Calculated properties

DFT (r2SCAN) predicts that Ce3Pt4 (space group #148) has a ρ of 12.83 g/cc, a decomposition energy (negative if stable) of 4 meV per atom, a cohesive energy of 6.13 eV per atom and a DOS at the Fermi level of 1.30 per eV per atom. DFT (r2SCAN) predicts that Y5RhIr4 (space group #123) has a ρ of 11 g/cc. DFT (r2SCAN) gives Zr2IrZn (space group #225) a ρ of 10.07 g/cc, a decomposition energy (negative if stable) of 133 meV per atom, a cohesive energy of 5.55 eV per atom and a DOS at the Fermi level of 0.86 per eV per atom. r²SCAN+rVV10 predicts that a-(HfO2)0.46(BaO)0.391(La2O3)0.149 (remark: a learned potential made the glass) has a mass density of 6.96 g/cc. DFT (r2SCAN) predicts that Cs2BiSb (space group #14) has a ρ of 4.98 g/cc, a decomposition energy (negative if stable) of 1 meV per atom and a cohesive energy of 2.12 eV per atom. r²SCAN+rVV10 predicts that FeScGeSe5 (space group #11) has a ρ of 4.85 g/cc, a decomposition energy (negative if stable) of 49 meV per atom and a cohesive energy of 4.14 eV per atom. DFT (r2SCAN) gives Mg4NiPd3 (space group #166) (remark: elastically unstable) a ρ of 6.48 g/cc. r²SCAN+rVV10 gives ScSb3Te6 (space group #164) a ρ of 6.24 g/cc, a decomposition energy (negative if stable) of 62 meV per atom, a cohesive energy of 3.16 eV per atom and a DOS at the Fermi level of 0.03 per eV per atom. hybrid DFT (HSE06) predicts that InGa4PSb4 (space group #82) has a ρ of 5.411 g/cc, a mean nearest-neighbor separation of 2.546 angstrom, an a of 9.595 angstrom, a c-axis length of 6.079 angstrom and a mean bond length between the Ga site and its 4 nearest neighbours of 2.597 angstrom. a learned potential predicts that a-Ga11Sb16Te56.2Se16.8 (at.%) has a mass density of 5.595 g/cc, a number density n of 30.047 atoms/nm³ and an average coordination number of 2.821. a learned potential gives a-(Al2O3)0.405(SiO2)0.473(La2O3)0.122 a mass density of 3.344 g/cc, a number density n of 74.552 atoms/nm³ and a ⟨CN_cation⟩ of 4.660. DFT (r2SCAN) gives GeSi7C8 (space group #186) a ρ of 3.60 g/cc, a decomposition energy (negative if stable) of 51 meV per atom and a cohesive energy of 6.30 eV per atom. r²SCAN+U gives Y16Mo15O48Se (space group #2) a ρ of 6.19 g/cc and a decomposition energy (negative if stable) of 70 meV per atom. DFT (r2SCAN) predicts that PuIr3B2 (space group #191) has a ρ of 17.30 g/cc, a decomposition energy (negative if stable) of -3 meV per atom, a cohesive energy of 6.84 eV per atom and a DOS at the Fermi level of 0.32 per eV per atom. DFT (r2SCAN) gives Co70W14B16 metallic glass (at.%) (remark: a learned potential made the glass) a mass density of 10.7 g/cc. DFT (r2SCAN) gives AgAlSeS (space group #9) a ρ of 4.47 g/cc, a decomposition energy (negative if stable) of 4 meV per atom and a cohesive energy of 3.81 eV per atom.